Computed values

With r²SCAN, we obtain for Sc₃Mg₂In₃ (space group Immm) an average volume of scandium atoms by Bader partitioning of 14.9 Å³, an average volume of magnesium atoms by Bader partitioning of 9.7 Å³ and an average volume of indium atoms by Bader partitioning of 38.5 Å³.
With r²SCAN+rVV10, we obtain for Rb₂CdI₂Cl₂ (space group Ama2) an average volume of rubidium atoms by Bader partitioning of 29.2 Å³, an average volume of cadmium atoms by Bader partitioning of 20.8 Å³, an average volume of iodine atoms by Bader partitioning of 53.2 Å³ and an average volume of chlorine atoms by Bader partitioning of 35.1 Å³.
Calculations on Ba2InGaS5 (space group Cmc21) with r²SCAN+rVV10 yield an average volume of barium atoms by Bader partitioning of 25.6 Å³, an average volume of indium atoms by Bader partitioning of 15.8 Å³, an average volume of gallium atoms by Bader partitioning of 12.7 Å³ and an average volume of sulfur atoms by Bader partitioning of 29.5 Å³.
Calculations on potassium tetrafluoroferrate(III) (KFeF₄) (space group Pnma) with r²SCAN+U yield an average volume of potassium atoms by Bader partitioning of 19.2 Å³, an average volume of iron atoms by Bader partitioning of 7.2 Å³ and an average volume of fluorine atoms by Bader partitioning of 15.3 Å³.
With r²SCAN, we obtain for Sr2ZnMoO6 (space group Fm-3m) an average volume of strontium atoms by Bader partitioning of 16.1 Å³, an average volume of zinc atoms by Bader partitioning of 8.1 Å³, an average volume of molybdenum atoms by Bader partitioning of 8.1 Å³ and an average volume of oxygen atoms by Bader partitioning of 12.7 Å³.
With r²SCAN, we obtain for Gd2RuB6 (space group Pbam) an average volume of gadolinium atoms by Bader partitioning of 14.2 Å³, an average volume of ruthenium atoms by Bader partitioning of 14.8 Å³ and an average volume of boron atoms by Bader partitioning of 9.2 Å³.
With r²SCAN+rVV10, we obtain for Cd₂TeSe (space group P3m1) an average volume of cadmium atoms by Bader partitioning of 23.3 Å³, an average volume of tellurium atoms by Bader partitioning of 42.8 Å³ and an average volume of selenium atoms by Bader partitioning of 36.3 Å³.
Calculations on K2InVI6 (space group R3) with r²SCAN+U+rVV10 yield an average volume of potassium atoms by Bader partitioning of 24.2 Å³, an average volume of indium atoms by Bader partitioning of 22.4 Å³, an average volume of vanadium atoms by Bader partitioning of 13.8 Å³ and an average volume of iodine atoms by Bader partitioning of 50.5 Å³.